Computed values

As2O3 [P21] (layer: kind 1 of 2) was studied in DFT-HSE06, where its calculated monolayer energy gap equals 5.04 eV.